Calculated properties

Calculations on AgGeTaO5 [C2/c] with r2SCAN shifted to the HSE06 gap yield an onset of direct absorption at 1 per μm of 4.48 eV, a computed onset above band gap of 0.52 eV, an onset of direct absorption at 10 per μm of 4.65 eV, a direct absorption at 589 nm of 0.00 per μm and an efficiency of an ideal solar cell 0.5 μm thick by direct absorption of 0.0 %. Calculations on K2Na3InO4 [Pnnm] with r2SCAN shifted to the HSE06 gap yield an onset of direct absorption at 1 per μm of 3.53 eV, a computed onset above band gap of 0.02 eV, an onset of direct absorption at 10 per μm of 4.06 eV, a direct absorption at 589 nm of 0.00 per μm and an efficiency of an ideal solar cell 0.5 μm thick by direct absorption of 1.1 %. With r2SCAN+rVV10 shifted to the HSE06 gap, we obtain for C15H10ClNO [P-1] an onset of direct absorption at 1 per μm of 4.01 eV, a computed onset above band gap of 0.00 eV, an onset of direct absorption at 10 per μm of 4.06 eV, a direct absorption at 589 nm of 0.00 per μm and an efficiency of an ideal solar cell 0.5 μm thick by direct absorption of 0.0 %. With r2SCAN shifted to the HSE06 gap, we obtain for Ca3OSe2 [C2/c] an onset of direct absorption at 1 per μm of 3.96 eV, a computed onset above band gap of 0.13 eV, an onset of direct absorption at 10 per μm of 4.32 eV, a direct absorption at 589 nm of 0.00 per μm and an efficiency of an ideal solar cell 0.5 μm thick by direct absorption of 0.1 %. Calculations on DyTlK₂I₆ [R3] with r2SCAN+rVV10 shifted to the HSE06 gap (remark: 4f levels left out) yield an onset of direct absorption at 1 per μm of 3.97 eV, a computed onset above band gap of 0.12 eV, an onset of direct absorption at 10 per μm of 4.06 eV, a direct absorption at 589 nm of 0.00 per μm and an efficiency of an ideal solar cell 0.5 μm thick by direct absorption of 0.0 %. Calculations on VNa₂Br₂Cl₂ [Cmmm] with r2SCAN+U+rVV10 shifted to the HSE06 gap yield an onset of direct absorption at 1 per μm of 4.67 eV, a computed onset above band gap of 0.34 eV, an onset of direct absorption at 10 per μm of 5.75 eV, a direct absorption at 589 nm of 0.00 per μm and an efficiency of an ideal solar cell 0.5 μm thick by direct absorption of 0.0 %. With r2SCAN+rVV10 shifted to the HSE06 gap, we obtain for Fr4AuBr3 [Cmmm] an onset of direct absorption at 1 per μm of 3.86 eV, a computed onset above band gap of 0.22 eV, an onset of direct absorption at 10 per μm of 3.99 eV, a direct absorption at 589 nm of 0.00 per μm and an efficiency of an ideal solar cell 0.5 μm thick by direct absorption of 0.1 %. With r2SCAN shifted to the HSE06 gap, we obtain for Cs3NdAs2O6 [P-3m1] (remark: 4f levels left out) an onset of direct absorption at 1 per μm of 4.39 eV, a computed onset above band gap of 0.00 eV, an onset of direct absorption at 10 per μm of 4.77 eV, a direct absorption at 589 nm of 0.00 per μm and an efficiency of an ideal solar cell 0.5 μm thick by direct absorption of 0.0 %. With r2SCAN shifted to the HSE06 gap, we obtain for SnB₁₂H₁₂ [C2/c] an onset of direct absorption at 1 per μm of 4.31 eV, a computed onset above band gap of 0.00 eV, an onset of direct absorption at 10 per μm of 4.78 eV, a direct absorption at 589 nm of 0.00 per μm and an efficiency of an ideal solar cell 0.5 μm thick by direct absorption of 0.0 %. With r2SCAN shifted to the HSE06 gap, we obtain for SrZrV2O8 [P-3m1] an onset of direct absorption at 1 per μm of 4.80 eV, a computed onset above band gap of 0.24 eV, an onset of direct absorption at 10 per μm of 4.89 eV, a direct absorption at 589 nm of 0.00 per μm and an efficiency of an ideal solar cell 0.5 μm thick by direct absorption of 0.0 %. With r2SCAN shifted to the HSE06 gap, we obtain for Tl₂BaC₂O₆ [R3̄m] an onset of direct absorption at 1 per μm of 5.09 eV, a computed onset above band gap of 0.52 eV, an onset of direct absorption at 10 per μm of 5.30 eV, a direct absorption at 589 nm of 0.00 per μm and an efficiency of an ideal solar cell 0.5 μm thick by direct absorption of 0.0 %. Calculations on RbK(OH)2 [I4/m] with r2SCAN shifted to the HSE06 gap yield an onset of direct absorption at 1 per μm of 5.90 eV, a computed onset above band gap of 0.14 eV, an onset of direct absorption at 10 per μm of 6.97 eV, a direct absorption at 589 nm of 0.00 per μm and an efficiency of an ideal solar cell 0.5 μm thick by direct absorption of 0.0 %. With r2SCAN shifted to the HSE06 gap, we obtain for SnLaF₇ [P2₁] an onset of direct absorption at 1 per μm of 7.99 eV, a computed onset above band gap of 0.23 eV, an onset of direct absorption at 10 per μm of 8.75 eV, a direct absorption at 589 nm of 0.00 per μm and an efficiency of an ideal solar cell 0.5 μm thick by direct absorption of 0.0 %. With r2SCAN shifted to the HSE06 gap, we obtain for Sr₂SiS₄ [P2₁/m] an onset of direct absorption at 1 per μm of 4.49 eV, a computed onset above band gap of 0.53 eV, an onset of direct absorption at 10 per μm of 4.96 eV, a direct absorption at 589 nm of 0.00 per μm and an efficiency of an ideal solar cell 0.5 μm thick by direct absorption of 0.0 %. With r2SCAN+U shifted to the HSE06 gap, we obtain for angelellite (Fe4O3(AsO4)2) [P-1] an onset of direct absorption at 1 per μm of 3.45 eV, a computed onset above band gap of 0.05 eV, an onset of direct absorption at 10 per μm of 3.66 eV, a direct absorption at 589 nm of 0.00 per μm and an efficiency of an ideal solar cell 0.5 μm thick by direct absorption of 1.5 %. With r2SCAN shifted to the HSE06 gap, we obtain for VMg₂BiO₆ [Pnma] an onset of direct absorption at 1 per μm of 4.67 eV, a computed onset above band gap of 0.06 eV, an onset of direct absorption at 10 per μm of 4.79 eV, a direct absorption at 589 nm of 0.00 per μm and an efficiency of an ideal solar cell 0.5 μm thick by direct absorption of 0.0 %. Calculations on NpTlH₂F₈ [P1̄] with r2SCAN+rVV10 shifted to the HSE06 gap yield an onset of direct absorption at 1 per μm of 4.45 eV, a computed onset above band gap of 1.13 eV, an onset of direct absorption at 10 per μm of 6.22 eV, a direct absorption at 589 nm of 0.00 per μm and an efficiency of an ideal solar cell 0.5 μm thick by direct absorption of 0.3 %. Calculations on W₂TlCsO₈ [P3̄m1] with r2SCAN shifted to the HSE06 gap yield an onset of direct absorption at 1 per μm of 5.09 eV, a computed onset above band gap of 0.20 eV, an onset of direct absorption at 10 per μm of 5.65 eV, a direct absorption at 589 nm of 0.00 per μm and an efficiency of an ideal solar cell 0.5 μm thick by direct absorption of 0.0 %. With r2SCAN+U shifted to the HSE06 gap, we obtain for V₃Na₂O₇ [P3̄] an onset of direct absorption at 1 per μm of 3.82 eV, a computed onset above band gap of 0.10 eV, an onset of direct absorption at 10 per μm of 4.45 eV, a direct absorption at 589 nm of 0.00 per μm and an efficiency of an ideal solar cell 0.5 μm thick by direct absorption of 0.2 %. With r2SCAN+U shifted to the HSE06 gap, we obtain for SrZnFeP₂O₈ [P1̄] an onset of direct absorption at 1 per μm of 4.04 eV, a computed onset above band gap of 0.22 eV, an onset of direct absorption at 10 per μm of 6.78 eV, a direct absorption at 589 nm of 0.00 per μm and an efficiency of an ideal solar cell 0.5 μm thick by direct absorption of 0.0 %. With r2SCAN+rVV10 shifted to the HSE06 gap, we obtain for C₁₆H₂₆N₂S₂ [P1̄] an onset of direct absorption at 1 per μm of 4.19 eV, a computed onset above band gap of 0.13 eV, an onset of direct absorption at 10 per μm of 4.20 eV, a direct absorption at 589 nm of 0.00 per μm and an efficiency of an ideal solar cell 0.5 μm thick by direct absorption of 0.0 %. With r2SCAN shifted to the HSE06 gap, we obtain for LaBaSi₄N₇ [P6₃mc] an onset of direct absorption at 1 per μm of 4.62 eV, a computed onset above band gap of 0.90 eV, an onset of direct absorption at 10 per μm of 5.06 eV, a direct absorption at 589 nm of 0.00 per μm and an efficiency of an ideal solar cell 0.5 μm thick by direct absorption of 0.0 %. Calculations on high-temperature clinopyroxene CrLiSi₂O₆ with r2SCAN+U shifted to the HSE06 gap yield an onset of direct absorption at 1 per μm of 5.39 eV, a computed onset above band gap of 0.08 eV, an onset of direct absorption at 10 per μm of 6.45 eV, a direct absorption at 589 nm of 0.00 per μm and an efficiency of an ideal solar cell 0.5 μm thick by direct absorption of 0.0 %. With r2SCAN shifted to the HSE06 gap, we obtain for NaOsF8 [P4/nmm] an onset of direct absorption at 1 per μm of 2.85 eV, a computed onset above band gap of 0.03 eV, an onset of direct absorption at 10 per μm of 2.87 eV, a direct absorption at 589 nm of 0.00 per μm and an efficiency of an ideal solar cell 0.5 μm thick by direct absorption of 1.7 %. With r2SCAN shifted to the HSE06 gap, we obtain for Ti₃Ca₂O₈ [C2/m] an onset of direct absorption at 1 per μm of 4.66 eV, a computed onset above band gap of 0.24 eV, an onset of direct absorption at 10 per μm of 4.83 eV, a direct absorption at 589 nm of 0.00 per μm and an efficiency of an ideal solar cell 0.5 μm thick by direct absorption of 0.0 %. Calculations on Na₇Al(CO₃)₂(HCO₃)₂F₄ [P1̄] with r2SCAN shifted to the HSE06 gap yield an onset of direct absorption at 1 per μm of 7.96 eV, a computed onset above band gap of 0.95 eV, an onset of direct absorption at 10 per μm of 8.58 eV, a direct absorption at 589 nm of 0.00 per μm and an efficiency of an ideal solar cell 0.5 μm thick by direct absorption of 0.0 %. Calculations on GeSiON₂ [P2₁] with r2SCAN shifted to the HSE06 gap yield an onset of direct absorption at 1 per μm of 6.25 eV, a computed onset above band gap of 0.75 eV, an onset of direct absorption at 10 per μm of 6.94 eV, a direct absorption at 589 nm of 0.00 per μm and an efficiency of an ideal solar cell 0.5 μm thick by direct absorption of 0.0 %. With r2SCAN+U+rVV10 shifted to the HSE06 gap, we obtain for Fr3Mn2Br7 [I4/mmm] an onset of direct absorption at 1 per μm of 4.67 eV, a computed onset above band gap of 0.34 eV, an onset of direct absorption at 10 per μm of 5.08 eV, a direct absorption at 589 nm of 0.00 per μm and an efficiency of an ideal solar cell 0.5 μm thick by direct absorption of 0.0 %. With r2SCAN+rVV10 shifted to the HSE06 gap, we obtain for C₁₆H₉N₃O₂ [Cc] an onset of direct absorption at 1 per μm of 3.00 eV, a computed onset above band gap of 0.00 eV, an onset of direct absorption at 10 per μm of 3.35 eV, a direct absorption at 589 nm of 0.00 per μm and an efficiency of an ideal solar cell 0.5 μm thick by direct absorption of 4.6 %. Calculations on C₁₂H₁₆ClN₅O₂S [P1̄] with r2SCAN+rVV10 shifted to the HSE06 gap yield an onset of direct absorption at 1 per μm of 3.64 eV, a computed onset above band gap of 0.02 eV, an onset of direct absorption at 10 per μm of 3.64 eV, a direct absorption at 589 nm of 0.00 per μm and an efficiency of an ideal solar cell 0.5 μm thick by direct absorption of 0.5 %. With r2SCAN+rVV10 shifted to the HSE06 gap, we obtain for rhombohedral YOCl an onset of direct absorption at 1 per μm of 6.63 eV, a computed onset above band gap of 0.84 eV, an onset of direct absorption at 10 per μm of 6.91 eV, a direct absorption at 589 nm of 0.00 per μm and an efficiency of an ideal solar cell 0.5 μm thick by direct absorption of 0.0 %. With r2SCAN shifted to the HSE06 gap + SOC, we obtain for YNa₃I₆ [C2] an onset of direct absorption at 1 per μm of 4.15 eV, a computed onset above band gap of 0.23 eV, an onset of direct absorption at 10 per μm of 4.33 eV, a direct absorption at 589 nm of 0.00 per μm and an efficiency of an ideal solar cell 0.5 μm thick by direct absorption of 0.0 %.